First-principles data

Ba4Pd8As4BiSb3 [Amm2]
functional: MS-PBEl
calculated band gap: 0.00 eV

La3Ti2O7 [I4/mmm]
functional: r²SCAN
calculated band gap: 0.00 eV

BaSc2Te4 [Cmcm]
functional: HSE06
calculated band gap: 0.83 eV

RhSbO4 [P21/c]
functional: r²SCAN
calculated band gap: 0.90 eV

3R-MoS2 [R3m], +4.5% shear strain between [1-100] and [0001]
functional: HSE06+D3
calculated band gap: 1.56 eV

C4H14Na2O9S4 [Pc]
functional: HSE06
calculated band gap: 5.35 eV

FrNa2LiCu2P2 [C2/m], at 1 GPa
functional: PBEsol
calculated band gap: 0.44 eV

LaFeN3 [P-1]
functional: HSE06
calculated band gap: 0.54 eV